NiMg3C4 in Immm, #71; SevenNet-0 (machine-learned potential) (remark: doubtful: it relaxed to a cell whose proportions differ from the given one's by over 8%); unit cell volume (16 atoms) 169.8 Å³
YbHf2O4S in Cmcm; r2SCAN; unit cell volume 438.4 Å³; number of atoms in the cell 32
TmAu3Al7 in R-3c; r2SCAN; unit cell volume (hexagonal axes, Z = 6) 1166 Å³
NbHfPb2O6 in Fm-3m, #225; r2SCAN; unit cell volume (40 atoms) 549.8 Å³
RhPt3 in Pmmm; LDA; unit cell volume (4 atoms) 57.46 Å³
PbFCl-type yttrium oxychloride; r2SCAN; unit cell volume 101.5 Å³; number of atoms in the cell 6; volume per atom 16.92 Å³
Ti4Sc3N7 in R3, #146; r2SCAN; unit cell volume (hexagonal axes, 42 atoms) 428.0 Å³; volume per atom 10.19 Å³
In3Cr2NbHf6 in Cmmm, #65; r2SCAN+rVV10; unit cell volume (24 atoms) 465.6 Å³; volume per atom 19.40 Å³
Al4Cd in R-3m, #166; PBE; unit cell volume (hexagonal axes) 270.6 Å³; number of atoms in the cell 15; volume per atom 18.04 Å³
Fe2W3Si3 in P6_3/mcm, #193; r2SCAN; unit cell volume (16 atoms) 207.2 Å³
Rh3Mn2As in P-3m1, #164; PBEsol; unit cell volume (Z = 1) 82.05 Å³; volume per atom 13.68 Å³
Mn23Be6 in R3m; r2SCAN; unit cell volume (hexagonal axes) 1102 Å³; number of formula units Z 3
V3Al in Cmmm; r2SCAN; unit cell volume 109.6 Å³; number of atoms in the cell 8
CdLi4Ge2Te3S4 in C2, #5; r2SCAN+rVV10; unit cell volume (Z = 2) 681.8 Å³
TlAu3Ti6 in P-6m2, #187; r2SCAN+rVV10; unit cell volume (Z = 1) 178.7 Å³; volume per atom 17.87 Å³
Ti4ZnAl11 in P4mm; r2SCAN; unit cell volume 247.8 Å³; number of atoms in the cell 16